First-principles data

TaTc [Pm-3m] by a learned potential, harmonic, at constant volume, without any electrons' part, on a structure that the potential relaxed and DFT didn't -> harmonic heat capacity at 298 K by a learned potential 46.6 J/(mol K)
AuAl5Si4 [Pmm2] by PET-MAD, harmonic, at constant volume, on a structure that the potential relaxed and DFT didn't -> harmonic heat capacity at 298 K by a learned potential 216 J/(mol K)
TiSiO4 [Cmcm] by a learned potential, harmonic, at constant volume, without any electrons' part, on a structure that the potential relaxed and DFT didn't -> harmonic heat capacity at 298 K by a learned potential 97.2 J/(mol K)
La3YGa4O12 [R3c] by a learned potential, harmonic, at constant volume, on a structure that the potential relaxed and DFT didn't -> harmonic heat capacity at 298 K by a learned potential 394 J/(mol K)
Zn2Fe(PO4)2 [P-3] by a learned potential, harmonic, at constant volume, without any electrons' part, on a structure that the potential relaxed and DFT didn't -> harmonic heat capacity at 298 K by a learned potential 217 J/(mol K)
ZrTa2C2 [R-3m] by a learned potential, harmonic, at constant volume, without any electrons' part, on a structure that the potential relaxed and DFT didn't -> harmonic heat capacity at 298 K by a learned potential 95.0 J/(mol K)
Sr3ScInSb4 [Pmn21] by PET-MAD, harmonic, at constant volume, on a structure that the potential relaxed and DFT didn't -> harmonic heat capacity at 298 K by a learned potential 217.8 J/(mol K)
GdCuO3 [R-3c] by a learned potential, harmonic, at constant volume, without any electrons' part, on a structure that the potential relaxed and DFT didn't -> harmonic heat capacity at 298 K by a learned potential 100.5 J/(mol K)
Na4CaFe3P4O16 [P21/c] by a learned potential, harmonic, at constant volume, without any electrons' part, on a structure that the potential relaxed and DFT didn't -> harmonic heat capacity at 298 K by a learned potential 487 J/(mol K)
Ba2Ge2Bi [C2/m] by PET-MAD, harmonic, at constant volume, on a structure that the potential relaxed and DFT didn't -> harmonic heat capacity at 298 K by a learned potential 122.0 J/(mol K)
CuCo3O4 [P42/mmc] by PET-OMat, harmonic, at constant volume, on a structure that the potential relaxed and DFT didn't -> harmonic heat capacity at 298 K by a learned potential 164.8 J/(mol K)
CoSnNbO6 [P321] by PET-MAD, harmonic, at constant volume, on a structure that the potential relaxed and DFT didn't -> harmonic heat capacity at 298 K by a learned potential 164.7 J/(mol K)
GeWO5 [P-1] by PET-MAD, harmonic, at constant volume, on a structure that the potential relaxed and DFT didn't -> harmonic heat capacity at 298 K by a learned potential 124.6 J/(mol K)
NiTi2V2N3 [P21/m] by PET-OMat, harmonic, at constant volume, on a structure that the potential relaxed and DFT didn't -> harmonic heat capacity at 298 K by a learned potential 156.8 J/(mol K)
ordered In0.5Ga0.5Pb [P4/nmm] by a learned potential, harmonic, at constant volume, without any electrons' part, on a structure that the potential relaxed and DFT didn't -> harmonic heat capacity at 298 K by a learned potential 49.4 J/(mol K)
Ho3N2 [P-3m1], element: Ho by a learned potential, harmonic, at constant volume, without any electrons' part, on a structure that the potential relaxed and DFT didn't -> harmonic heat capacity at 298 K by a learned potential 109.0 J/(mol K)
ordered Hf1.5Zr0.5C [R-3m], element: Hf by a learned potential, harmonic, at constant volume, without any electrons' part, on a structure that the potential relaxed and DFT didn't -> harmonic heat capacity at 298 K by a learned potential 61.2 J/(mol K)
Ti2GeO5 [Imma] by PET-MAD, harmonic, at constant volume, on a structure that the potential relaxed and DFT didn't -> harmonic heat capacity at 298 K by a learned potential 151.2 J/(mol K)
La2Zn3P4 [P21/m] by PET-MAD, harmonic, at constant volume, on a structure that the potential relaxed and DFT didn't -> harmonic heat capacity at 298 K by a learned potential 208.8 J/(mol K)
Na2Zn7Sn2As8 [P-4m2] by a learned potential, harmonic, at constant volume, without any electrons' part, on a structure that the potential relaxed and DFT didn't -> harmonic heat capacity at 298 K by a learned potential 450 J/(mol K)
Pt4CuSb3 [P63/mmc] by PET-MAD, harmonic, at constant volume, on a structure that the potential relaxed and DFT didn't -> harmonic heat capacity at 298 K by a learned potential 193.6 J/(mol K)
Zr2Zn2Sn [P-62m] by PET-MAD, harmonic, at constant volume, on a structure that the potential relaxed and DFT didn't -> harmonic heat capacity at 298 K by a learned potential 119.5 J/(mol K)
SrMnWO6 [P312] by PET-OMat, harmonic, at constant volume, on a structure that the potential relaxed and DFT didn't -> harmonic heat capacity at 298 K by a learned potential 169.2 J/(mol K)
CuAuGe [I-4m2] by PET-MAD, harmonic, at constant volume, on a structure that the potential relaxed and DFT didn't -> harmonic heat capacity at 298 K by a learned potential 71.7 J/(mol K)
ZnIn2SnO6 [Pcca] by PET-MAD, harmonic, at constant volume, on a structure that the potential relaxed and DFT didn't -> harmonic heat capacity at 298 K by a learned potential 196 J/(mol K)
Au2InSn2Si3 [P-3m1] by PET-MAD, harmonic, at constant volume, on a structure that the potential relaxed and DFT didn't -> harmonic heat capacity at 298 K by a learned potential 182.4 J/(mol K)
Zn4PF5 [P2] by PET-MAD, harmonic, at constant volume, on a structure that the potential relaxed and DFT didn't -> harmonic heat capacity at 298 K by a learned potential 219 J/(mol K)
SrNb2O5 [P2/m] by PET-MAD, harmonic, at constant volume, on a structure that the potential relaxed and DFT didn't -> harmonic heat capacity at 298 K by a learned potential 161.6 J/(mol K)
ScAlZrSe5 [Pm] by a learned potential, harmonic, at constant volume, without any electrons' part, on a structure that the potential relaxed and DFT didn't -> harmonic heat capacity at 298 K by a learned potential 185.6 J/(mol K)
GeO2 [I-43m] by a learned potential, harmonic, at constant volume, without any electrons' part, on a structure that the potential relaxed and DFT didn't -> harmonic heat capacity at 298 K by a learned potential 51.3 J/(mol K); vs measured: GeO2 (phase not stated): heat capacity = 52.1 J/(mol K) (298 K)
WOI2 [Pmmn] by PET-MAD, harmonic, at constant volume, on a structure that the potential relaxed and DFT didn't -> harmonic heat capacity at 298 K by a learned potential 90.4 J/(mol K)
Ti2Ru2Si [P-3m1] by PET-MAD, harmonic, at constant volume, on a structure that the potential relaxed and DFT didn't -> harmonic heat capacity at 298 K by a learned potential 111.5 J/(mol K)